{"compound": "orthorhombic P2S6Zr", "space_group": "Fdd2, orthorhombic", "method": "r2SCAN", "remark": "signs depend on the cell's orientation", "SHG tensor component d32 [pm/V]": -19.5, "SHG tensor component d33 [pm/V]": 16.1, "SHG tensor component d31 [pm/V]": -1.22}
{"compound": "SrTeO3", "space_group": "P21/c", "experiment": "SrTeO3 (phase not stated): density 4.82 g/cm³", "method": "r2SCAN", "ρ [g/cm³]": 5.09, "energy above the lowest-energy combination of other phases [meV/atom]": -11, "cohesive energy per atom [eV atom⁻¹]": 4.62}
{"compound": "Nd2MgSnO6", "space_group": "P21/c", "system": "at 300 K", "method": "r2SCAN", "lattice component of thermal conductivity (κl) [W/mK]": 5.1, "κ_lat without phonon-isotope scattering [W/mK]": 5.1, "lattice thermal conductivity including grain-boundary scattering (100 nm grains) [W/mK]": 3.1, "lattice heat diffusivity [mm²/s]": 2.0, "constant-volume heat capacity [MJ/(m³ K)]": 2.60, "specific-heat-weighted anharmonic phonon linewidth in percent of frequency": 2.3}
{"compound": "tetragonal Ir4NiY5", "space_group": "P4/mmm, tetragonal", "method": "r2SCAN", "elastic constant C11 [GPa]": 163, "elastic constant C12 [GPa]": 104, "elastic constant C13 [GPa]": 102, "elastic constant C33 [GPa]": 189, "elastic constant C44 [GPa]": 52.7, "elastic constant C66 [GPa]": 48.7}
{"compound": "CsGaTe2", "space_group": "Ama2", "method": "PBEsol", "theoretical energy gap [eV]": 1.25}
{"compound": "barium monoferrite (BaFe2S4)", "method": "r2SCAN", "hole eff. mass (ab plane) [m_e]": 5.4, "hole effective mass along c [m_e]": 0.77}
{"compound": "monoclinic Br5FePb", "space_group": "C2/c, monoclinic", "method": "r2SCAN+U+rVV10", "electron band mass [m_e]": 18.00}
{"compound": "VMo2Si6", "space_group": "Immm", "system": "(211) surface", "method": "r2SCAN", "surface energy [J/m²]": 2.45}